With PET-OMAD-S (machine-learned potential), we obtain for Au3Cu3In2 (space group Amm2, no. 38) a conventional cell volume (Z = 2) of 257.3 Å³.
Calculations on orthorhombic silver indium disulfide with MACE-MPA-0 (machine-learned potential) yield a conventional cell volume of 407.3 Å³ and a number of formula units Z of 4.
Calculations on LaZn3As3 (space group C2/m, no. 12) with DFT-PBEsol yield a conventional cell volume of 1210 Å³ and a number of atoms in the cell of 56.
With DFT-PBEsol, we obtain for TiGe3 (space group Cmcm, no. 63) a conventional cell volume of 263.1 Å³ and a number of atoms in the cell of 16.
With DFT-r2SCAN, we obtain for Ti4GeN3 (space group R-3m, no. 166) a conventional cell volume (hexagonal axes) of 268.6 Å³ and a number of formula units Z of 3.
With DFT-PBEsol, we obtain for In2GeSiO7 (space group Cm, no. 8) a conventional cell volume of 272.7 Å³ and a number of formula units Z of 2.
With r2SCAN+U+rVV10, we obtain for BiCu3O2(SeO3)2I (space group Pmmn) a conventional cell volume of 452.4 Å³ and a number of atoms in the cell of 30.
Calculations on La4Mo2O11 (space group P42/n) with DFT-r2SCAN yield a conventional cell volume of 960.2 Å³ and a number of formula units Z of 4.
With DFT-PBEsol, we obtain for CaLa2Ni2 (space group P2/m, no. 10) a conventional cell volume of 126.9 Å³ and a number of atoms in the cell of 5.
With DFT-PBE, we obtain for TaCuCo2 (space group P4/mmm) a conventional cell volume (4 atoms) of 49.81 Å³ and a volume per atom of 12.45 Å³.
With BEEF-vdW, we obtain for AgBi2Sb (space group Pmmm, no. 47) a conventional cell volume (Z = 1) of 123.6 Å³.
With PBE+U, we obtain for MnGaBO4 (space group Ccc2) a conventional cell volume of 712.3 Å³ and a number of formula units Z of 8.
Calculations on CuCdBeAlTe4 (space group I-4, no. 82) with r2SCAN+rVV10 yield a conventional cell volume (Z = 2) of 438.2 Å³.
Calculations on Ba2LaFeO6 (space group Fm-3m, no. 225) with PET-OMat-S (machine-learned potential) yield a conventional cell volume of 613.8 Å³, a number of atoms in the cell of 40 and a volume per atom of 15.34 Å³.
Calculations on IrCo4Pt (space group P-3m1) with PET-OMat-S (machine-learned potential) yield a conventional cell volume (6 atoms) of 75.70 Å³.
With DFT-r2SCAN, we obtain for CaY2Be2P4ON10 (space group Pc) a conventional cell volume of 430.8 Å³, a number of formula units Z of 2 and a volume per atom of 10.77 Å³.